Simulation summary

## tetragonal Mg-W-Ir compound MgW2Ir3 (P4/mmm)
r²SCAN results
plasma frequency: 6.37 eV
rms Fermi velocity: 6.84 ×10⁵ m/s
resistivity times mean free path: 8.75 ×10⁻¹⁶ Ω m²
lowest plasma frequency: 5.65 eV
highest plasma frequency: 6.70 eV
resistivity times mean free path along best axis: 8.06 ×10⁻¹⁶ Ω m²

## Fe2Ni2Ga (R-3m)
r²SCAN results
plasma frequency: 5.93 eV
rms Fermi velocity: 4.21 ×10⁵ m/s
resistivity times mean free path: 8.62 ×10⁻¹⁶ Ω m²
lowest plasma frequency: 5.60 eV
highest plasma frequency: 6.09 eV
resistivity times mean free path along best axis: 8.56 ×10⁻¹⁶ Ω m²

## BaAuZn2 (Cmcm)
r²SCAN results
plasma frequency: 3.90 eV
rms Fermi velocity: 5.30 ×10⁵ m/s
resistivity times mean free path: 19.3 ×10⁻¹⁶ Ω m²
lowest plasma frequency: 2.62 eV
highest plasma frequency: 4.44 eV
resistivity times mean free path along best axis: 15.2 ×10⁻¹⁶ Ω m²

## cubic Ti-Cu-Au-Al compound TiCuAuAl (F-43m)
r²SCAN results
plasma frequency: 4.41 eV
rms Fermi velocity: 5.02 ×10⁵ m/s
resistivity times mean free path: 13.0 ×10⁻¹⁶ Ω m²

## NdRu4Sb12 (Im-3)
r²SCAN results
plasma frequency: 1.84 eV
rms Fermi velocity: 2.34 ×10⁵ m/s
resistivity times mean free path: 38.6 ×10⁻¹⁶ Ω m²

## tetragonal Ta-Pd-Ag compound Ta3PdAg (I4mm)
r²SCAN results
plasma frequency: 4.24 eV
rms Fermi velocity: 4.75 ×10⁵ m/s
resistivity times mean free path: 13.7 ×10⁻¹⁶ Ω m²
lowest plasma frequency: 2.65 eV
highest plasma frequency: 4.85 eV
resistivity times mean free path along best axis: 10.5 ×10⁻¹⁶ Ω m²

## tetragonal Fe-Ir-Zn compound Fe4Ir5Zn (P4/mmm)
r²SCAN results
plasma frequency: 3.33 eV
rms Fermi velocity: 4.76 ×10⁵ m/s
resistivity times mean free path: 21.8 ×10⁻¹⁶ Ω m²
lowest plasma frequency: 2.96 eV
highest plasma frequency: 3.50 eV
resistivity times mean free path along best axis: 20.5 ×10⁻¹⁶ Ω m²

## orthorhombic magnesium nickel silicide (Mg2Ni4Si3) (Cmce)
r²SCAN results
plasma frequency: 3.92 eV
rms Fermi velocity: 4.18 ×10⁵ m/s
resistivity times mean free path: 14.6 ×10⁻¹⁶ Ω m²
lowest plasma frequency: 3.54 eV
highest plasma frequency: 4.32 eV
resistivity times mean free path along best axis: 12.5 ×10⁻¹⁶ Ω m²